First-principles data

Within r2SCAN, quasi-harmonic to first order, rocksaline MgMoN2 is found to have a mean linear thermal expansion at 300 K by r2SCAN of 5.5 10⁻⁶/K, a mean linear thermal expansion from 300 to 1000 K by r2SCAN of 7.2 10⁻⁶/K, a mean Grüneisen parameter at 300 K by r2SCAN of 1.46 and a thermal pressure coefficient at 300 K by r2SCAN of 4.24 MPa/K.